Within r2SCAN+U+rVV10 shifted to the HSE06 gap, Co2NpBr8 (space group #12) is found to have a calculated optical absorption onset relative to Eg of 0.17 eV, a direct absorption onset at α = 10 μm⁻¹ of 2.28 eV, a direct absorption coefficient at 589 nm of 1.2 per μm and an ideal PCE at 0.5 μm absorber thickness (direct transitions only) of 19.5 %.
Within r2SCAN shifted to the HSE06 gap, Ba7In2Se6F8 (space group #12) is found to have a calculated optical absorption onset relative to Eg of 0.05 eV, a direct absorption onset at α = 10 μm⁻¹ of 3.82 eV, a direct absorption coefficient at 589 nm of 0.00 per μm and an ideal PCE at 0.5 μm absorber thickness (direct transitions only) of 16.7 %.